First-principles data

Formula, Space group, Theory, Remark, Phonon frequency ω of the strongest Raman-active mode with ω > 50 cm⁻¹ [cm^-1]
Zn2SiF6, "Pa-3, #205", r2SCAN meta-GGA, with a line 86% as strong at 76 cm⁻¹, 170